Q: What does r²SCAN+rVV10 give for Mg(NH2)Br [C2221, no. 20]?
A: The magnetic moment is 0.00 μB/formula unit.

Task: estimate the r²SCAN+D3(BJ) result for NbWV2S5Te3 [Pm] (remark: another spin order may be lower).
Answer: total spin moment per formula unit 2.87 μB

Q: What does LDA give for Cr3B4 [Immm, no. 71]?
A: The total spin moment is 0.00 μB/formula unit.

Task: estimate the r2SCAN result for LiSr2PdH5 [Pmmm, no. 47].
Answer: magnetic moment 0.00 μB per formula unit

Task: estimate the r2SCAN result for Ti4CN3 [R-3m].
Answer: magnetic moment 0.00 μB/formula unit

Q: What does PBEsol give for MnFeH2 [P4/mmm, no. 123] (remark: the magnetic order is undecided)?
A: The magnetic moment is 0.00 μB/formula unit.

Task: estimate the LAK result for BaMoP2O8 [C2/m] (remark: other calculations of this phase find no net moment).
Answer: net magnetic moment 2.00 μB per formula unit

Task: estimate the r2SCAN result for Pd4PbBi2P [Imm2, no. 44].
Answer: net magnetic moment 0.00 μB per formula unit

Q: What does r2SCAN give for Pb2YSbO6 [P2/c]?
A: The net magnetic moment is 0.00 μB per formula unit.

Q: What does SOGGA11 give for NdSb2O4I [P4/mmm, no. 123] (remark: another spin order may be lower)?
A: The magnetic moment is 2.98 μB/formula unit.

Task: estimate the OFR2 result for MgCdVO4 [Cm] (remark: another spin order may be lower).
Answer: magnetic moment 1.00 μB/formula unit

Task: estimate the r²SCAN+rVV10 result for AcSBr [Pbca].
Answer: net moment per formula unit 0.00 μB

Q: What does r2SCAN give for DyAgPb [P63mc, no. 186] (remark: another spin order may be lower)?
A: The magnetic moment is 4.83 μB per formula unit.

Q: What does r²SCAN+rVV10 give for Ta2NiS6 [C2/m, no. 12]?
A: The magnetic moment per formula unit is 0.00 μB.

Q: What does r2SCAN give for Ti5CuSb3 [P63/mcm, no. 193]?
A: The total spin moment is 0.00 μB per formula unit.

Task: estimate the r2SCAN result for Fe3Ga4 [C2/m, no. 12].
Answer: net magnetic moment 0.00 μB per formula unit

Q: What does r2SCAN give for LiCu2TaSe4 [P-42m, no. 111]?
A: The magnetic moment is 0.00 μB per formula unit.

Q: What does r²SCAN+D3 give for B2 GdRh?
A: The magnetic moment is 7.0 μB per formula unit.

Task: estimate the r2SCAN result for NaN3 [I4/mcm, no. 140].
Answer: magnetic moment 0.00 μB/formula unit

Task: estimate the r²SCANh result for Ta3Rh2PtAl2Sb [I-4m2, no. 119].
Answer: net magnetic moment 0.00 μB/formula unit

Task: estimate the r²SCAN+rVV10 result for ScHf3S6 [C2/m, no. 12].
Answer: magnetic moment 0.00 μB/formula unit

Q: What does AM05 give for Ca2Co2Cu [Immm] (remark: another spin order may be lower)?
A: The magnetic moment is 1.66 μB per formula unit.

Task: estimate the r²SCAN+U+rVV10 result for PbMnO3 [Fd-3m].
Answer: total spin moment 2.73 μB/formula unit

Q: What does HSE06 give for VCo [Pm-3m]?
A: The magnetic moment is 2.02 μB/formula unit.